Within r²SCAN, Cu2Ir3 (R-3m) is found to have a field gradient Vzz (Cu) of -2.37 ×10²¹ V/m², a field gradient's asymmetry (Cu) of 0.00, a quadrupole coupling size (Cu) of 12.6 MHz and a highest NQR line (Cu) of 6.29 MHz.
Within r²SCAN, Co4Y (I4/mmm) is found to have a log moment slope with log volume of 0.55 and a hydrostatic bulk modulus of 135 GPa.
Within r²SCAN+rVV10, C6H4O2N2 (P-1) is found to have a distance to the next valence band of 0.09 eV.
Bi7Ga5In2 (R3m) was studied in r²SCAN, where its density of states within about 0.4 eV of the Fermi level equals 0.109 states/eV per atom.
Within HSE, a (10-10) slab of KSbZn (P6_3/mmc) (Zn (out of ZnSb) termination above Sb (out of ZnSb) and 2 K, from the bulk band edges) is found to have a surface electron affinity of 1.58 eV.
BaS4Ta10 (P4/mmm) was studied in r²SCAN, where its density equals 11.80 g/cm³, its energy above competing phases equals 98 meV/atom, its cohesive energy equals 6.90 eV/atom and its states at Fermi level equals 0.53 per eV per atom.
Within revPBE+D3, Y2C electride (R-3m) is found to have a magnetic moment of 0.13 μB per atom.
Within r²SCAN+U, BaCoLu2O5 (Pnma) is found to have an electron mass (along c) of 6.7 m_e, an electron mass (along a) of 7.1 m_e and an electron mass (along b) of 8.7 m_e.
K3Tb(PO4)2 (P21/m) was studied in r²SCAN, where its hydrostatic bulk modulus equals 59.3 GPa.
Fe2Mn2NiPdPt2 (C2/m) was studied in PET-OMat-S (machine-learned potential), where its volume equals 13.7 Å³ per atom.
Within TASK, BrFGe (P2_1/m) (on the lattice of SnFBr) is found to have an electron effective mass of 0.78 electron masses.
Within HSE06 + SOC, the GaAs/In0.375Al0.625P0.9375Sb0.0625 heterojunction, strained to GaAs (001) is found to have an electron barrier from the first layer into the second of 0.075 eV, a hole barrier from the first layer into the second of 0.537 eV, a theoretical first layer's gap of 1.304 eV and a theoretical second layer's gap of 1.917 eV.
Within r²SCAN+rVV10, C8H8Br2O2 (P2_1/c) is found to have an electron density of states mass of 3.2 m_e, an effective density of conduction states at 300 K of 1.4e+20 per cm³, a distance to the next conduction band of 0.22 eV, a hole mass of 6.2 m_e, a hole density of states mass of 7.4 m_e and an effective density of valence states at 300 K of 5.1e+20 per cm³.
Within r²SCAN+rVV10, C2H10N2O8P2Zn2 (C2/c) is found to have a mean Bader basin volume (N) of 12.6 Å³, a mean Bader basin volume (H) of 3.6 Å³, a mean Bader basin volume (Zn) of 10.7 Å³, a mean Bader basin volume (C) of 8.0 Å³, a mean Bader basin volume (P) of 2.8 Å³ and a mean Bader basin volume (O) of 16.1 Å³.
Within r²SCAN, F7LaZr (P2_1) is found to have a largest Pockels coefficient of 0.51 pm/V, a largest n3r of 1.68 pm/V and a largest n3r over the permittivity along the field of 0.20 pm/V.
C22H24O16Pr2 (P-1) was studied in r²SCAN+rVV10, where its elastic constant (C45) equals 1.1 GPa, its elastic constant (C46) equals 0.3 GPa and its elastic constant (C56) equals -1.2 GPa.